Computed values

Q: What does DFT-r2SCAN give for PbMgO3 (space group R3c)?
A: The hull distance is 0.0 meV atom⁻¹, the cohesive energy is 4.40 eV per atom, the crystallographic density D_x is 7.70 g/cc and the ΔE_f with SOC is -1.743 eV per atom.

Task: estimate the r2SCAN+rVV10 result for Ba2RhIrSi2 (space group P-4m2).
Answer: hull distance 0.0 meV atom⁻¹, cohesive energy 5.42 eV per atom, crystallographic density D_x 6.28 g/cc and ΔE_f with SOC -0.817 eV per atom

Q: What does r2SCAN+rVV10 give for triclinic C12H19Cl2N3OPd (space group P-1)?
A: The hull distance is 192 meV atom⁻¹, the cohesive energy is 4.45 eV per atom and the crystallographic density D_x is 1.78 g/cc.

Q: What does r2SCAN+rVV10 give for orthorhombic K1 Li1 Te4 Y2 (space group Cmcm)?
A: The hull distance is 32 meV atom⁻¹, the cohesive energy is 4.22 eV per atom, the crystallographic density D_x is 4.79 g/cc and the ΔE_f with SOC is -1.559 eV per atom.

Task: estimate the r2SCAN+rVV10 result for C12H16N2O3 (space group P-1).
Answer: hull distance 212 meV atom⁻¹, cohesive energy 4.70 eV per atom and crystallographic density D_x 1.39 g/cc

Q: What does DFT-r2SCAN give for tetragonal F4 K2 Ra1 (space group I4_1/amd)?
A: The hull distance is 45 meV atom⁻¹, the cohesive energy is 4.33 eV per atom, the crystallographic density D_x is 4.46 g/cc and the ΔE_f with SOC is -3.372 eV per atom.

Measurements on CuCl2 (C2/m) find a density of 3.386 g/cm³ (anhydrous).
Task: estimate the r2SCAN+U+rVV10 result for tolbachite (CuCl2) (space group C2/m).
Answer: hull distance 0.0 meV atom⁻¹ and crystallographic density D_x 3.52 g/cc

Task: estimate the DFT-r2SCAN result for Na2Sr2TeO6 (space group C2/m).
Answer: hull distance 93 meV atom⁻¹, cohesive energy 4.39 eV per atom, crystallographic density D_x 4.04 g/cc and ΔE_f with SOC -2.106 eV per atom

Q: What does r2SCAN+rVV10 give for triclinic C8H5BrN2S (space group P-1)?
A: The hull distance is 333 meV atom⁻¹, the cohesive energy is 5.06 eV per atom and the crystallographic density D_x is 2.03 g/cc.

Q: What does r2SCAN+rVV10 give for monoclinic Cl4 Li1 Pb1 Tl1 (space group P2_1/m)?
A: The hull distance is 51 meV atom⁻¹, the cohesive energy is 3.30 eV per atom, the crystallographic density D_x is 5.07 g/cc and the ΔE_f with SOC is -1.467 eV per atom.

Q: What does DFT-r2SCAN give for Li3Mg5GeSb3 (space group R3m)?
A: The hull distance is 15 meV atom⁻¹, the cohesive energy is 2.67 eV per atom, the crystallographic density D_x is 3.41 g/cc and the ΔE_f with SOC is -0.599 eV per atom.

Q: What does r2SCAN+rVV10 give for triclinic C12H18O2 (space group P-1)?
A: The hull distance is 116 meV atom⁻¹, the cohesive energy is 4.61 eV per atom and the crystallographic density D_x is 1.34 g/cc.

Task: estimate the DFT-r2SCAN result for orthorhombic La3 O7 Sb1 (space group Cmcm).
Answer: hull distance 0.0 meV atom⁻¹, cohesive energy 6.27 eV per atom, crystallographic density D_x 6.53 g/cc and ΔE_f with SOC -3.155 eV per atom

Q: What does DFT-r2SCAN give for monoclinic Cl3 Li1 Mg1 (space group C2/m)?
A: The hull distance is 21 meV atom⁻¹, the cohesive energy is 3.55 eV per atom and the crystallographic density D_x is 2.23 g/cc.

Task: estimate the DFT-r2SCAN result for tetragonal Al1 F4 Rb1 (space group P4/mmm).
Answer: hull distance 0.0 meV atom⁻¹, cohesive energy 4.96 eV per atom and crystallographic density D_x 3.73 g/cc

Q: What does DFT-r2SCAN give for orthorhombic Mg1 O8 Pb2 Pu1 (space group Cmmm)?
A: The hull distance is 55 meV atom⁻¹, the cohesive energy is 4.61 eV per atom, the crystallographic density D_x is 8.25 g/cc and the ΔE_f with SOC is -1.829 eV per atom.